Computed values

compound; space group; method; result
CuC4N2H4Cl2; C2/m; r2SCAN + spin-orbit coupling; "orbital magnetic moment of copper with spins along the b axis 0.017 μ_B; Cu orbital moment for magnetization along [0.36 0 1] 0.027 μ_B"
NiPd9Pt2; P4/mmm; r2SCAN + spin-orbit coupling; "orbital moment per Ni atom (M ∥ c) 0.099 μ_B; mL(Ni) with spins along the a direction 0.099 μ_B"
V3Co4Zn; P4/mmm; r2SCAN + spin-orbit coupling; mL(Co) with spins along the a direction 0.034 μ_B
C2 Cu1 O6 Sr1; P-1; r2SCAN + spin-orbit coupling; "Cu orbital moment for magnetization along [1 −0.32 −0.41] 0.028 μ_B; Cu orbital moment for magnetization along [0.68 0.17 1] 0.029 μ_B"